Simulation summary

Crystal	Symmetry	Case	Functional	Result
YAgSeS	P21, #4	evaluated at temperature T = 300 K	r2SCAN	lattice thermal conductivity within one 100 nm grain (a) 0.99 W/(m K); lattice thermal conductivity within one 100 nm grain (b) 1.2 W/(m K); lattice thermal conductivity within one 100 nm grain (c) 1.1 W/(m K)
Nb2Ru	P-3m1, #164	-	PBEsol	lowest optical phonon at the zone centre (negative if imaginary) 167.8 cm⁻¹
Sr3Ag2Fe2O5S2	I4/mmm	-	r²SCAN shifted to the HSE06 gap	refractive index at long wavelengths 2.42; electronic permittivity 5.84; refractive index at 589 nm 2.64; birefringence at long wavelengths 0.040; birefringence at 589 nm 0.003; onset of direct absorption at 1 per μm 2.56 eV
Al3BN3P	P3m1, #156	in the Ga3BN3P lattice	PBEsol	calculated band gap 1.07 eV
Mg2Pd2CuZn5	P4/mbm, #127	-	r2SCAN	mean Bader charge (Mg) 1.58 e; mean Bader charge (Pd) -1.31 e; mean Bader charge (Cu) -0.16 e; mean Bader charge (Zn) -0.08 e
KAgCeBr6	P-31c, #163	-	r²SCAN+rVV10	volume 34.7 Å³/atom
Mg3RhAg2	P-3m1, #164	-	r2SCAN	resistivity times mean free path along worst axis 15.5 ×10⁻¹⁶ Ω m²
FeTi2(PO4)3	R-3c	(10-11) surface, ending in Ti over O	r2SCAN	work function 4.11 eV